Calculated properties

CrInLa₃S₇ (space group P1, No. 1) by r²SCAN → unit-cell volume (24 atoms) 572.2 Å³
SnGaMg₄ (space group P4/mmm, No. 123) by r²SCAN → unit-cell volume 144.5 Å³, number of atoms in the cell 6
AuNa₅O₂S (space group P4/mmm, No. 123) by PET-OMAD-S (machine-learned potential) → unit-cell volume 174.6 Å³, number of formula units Z 1, volume per atom 19.40 Å³
Ni₃PdSi₂ (space group P4mm, No. 99) by GGA-PBEsol → unit-cell volume 71.04 Å³, number of atoms in the cell 6, volume per atom 11.84 Å³
AlY₃O (space group Pm3̄m, No. 221) by OFR2 → unit-cell volume 102.9 Å³, number of atoms in the cell 5
BiInCu₆ (space group Pmm2, No. 25) by PET-OMat-S (machine-learned potential) → unit-cell volume (8 atoms) 122.4 Å³, volume per atom 15.30 Å³
Ta₄B₇ (space group P6̄m2, No. 187) by GGA-PBE → unit-cell volume (11 atoms) 108.1 Å³
TiSiGe (space group Fdd2, No. 43) by PET-MAD-S 1.6 (machine-learned potential) → unit-cell volume (Z = 8) 356.1 Å³, volume per atom 14.84 Å³
AgCs₅Se₃ (space group P6̄2m, No. 189) by GGA-PBE → unit-cell volume (9 atoms) 430.0 Å³
CoHfGe (space group Pnma, No. 62) by SevenNet-l3i5 (machine-learned potential) → unit-cell volume (Z = 4) 183.5 Å³, volume per atom 15.29 Å³
NiTiSi₄ (space group R3̄m, No. 166) by MACE-MPA-0 (machine-learned potential) → unit-cell volume (hexagonal axes) 266.0 Å³, number of atoms in the cell 18
Sn₂Au₃Ni₃ (space group Pm, No. 6) by PET-OMat-S (machine-learned potential) → unit-cell volume 129.4 Å³, number of formula units Z 1, volume per atom 16.17 Å³
hexagonal La₂O₃ (space group P3̄m1, No. 164) by SCAN → unit-cell volume 82.05 Å³, number of atoms in the cell 5
OsYb₂NaO₆ (space group Pmn2₁, No. 31) by r²SCAN → unit-cell volume (Z = 2) 266.0 Å³
In₄S₂SeTe₃ (space group Imm2, No. 44) by r²SCAN → unit-cell volume 535.4 Å³, number of formula units Z 2
FeInO₃ (space group Pm3̄m, No. 221) by GGA-PBE → unit-cell volume 54.57 Å³, number of atoms in the cell 5
RhKTe₂ (space group P3̄m1, No. 164) by GGA-PBEsol → unit-cell volume (Z = 1) 110.0 Å³
moissanite-6H (SiC) by r²SCAN → unit-cell volume 124.0 Å³, number of atoms in the cell 12
CaBaSi₄ (space group Pbam, No. 55) by r²SCAN → unit-cell volume (24 atoms) 569.8 Å³
Pb₄Hg₂Cs (space group Cmmm, No. 65) by r2SCAN+rVV10 → unit-cell volume 465.6 Å³, number of atoms in the cell 14, volume per atom 33.26 Å³
rocksalt ScN (space group Fm3̄m, No. 225) by GGA-PBEsol → unit-cell volume (8 atoms) 89.63 Å³
GaAl₂PdSr₂ (space group P6̄m2, No. 187) by vdW-DF2 → unit-cell volume (Z = 1) 167.1 Å³
PdCoLa₂C (space group P4/mmm, No. 123) by HSE → unit-cell volume (Z = 1) 101.2 Å³
rocksalt YbS by HSEsol → unit-cell volume (Z = 4) 178.7 Å³